compound; space group; system; method; longest distance from Ga to its first shell of neighbours [Å]; mean transverse strain [%]
Ga5InAl2As7Sb; Pm, No. 6; -0.5% uniaxial strain along [001]; r²SCAN; 2.507; 0.099